Calculated properties

TmFe6Ge6 in Immm, No. 71
functional: DFT (r2SCAN)
total magnetic moment without the 4f contribution: 0.00 μB per formula unit

Tm2CrS4 in Pca2_1, No. 29
functional: DFT (r2SCAN)
total magnetic moment without the 4f contribution: 0.00 μB per formula unit

Tl3Ho3US8 in R-3m, No. 166
functional: r2SCAN+rVV10
total magnetic moment without the 4f contribution: 0.00 μB per formula unit